formula; space group; method; result
AlRh₂Sc; Fm3̄m; r²SCAN; energy of formation -1.16 eV/atom
BaCr₂FeO₈; P1̄; r²SCAN+U; "elastic constant (C45) 1.3 GPa; elastic constant (C46) 1.1 GPa; elastic constant (C56) 9.8 GPa"